Calculated properties

| crystal | symmetry | method | energy of formation [eV per atom] |
|---|---|---|---|
| NaMnInCl4 | P21/m | r2SCAN+U+rVV10 | -1.49 |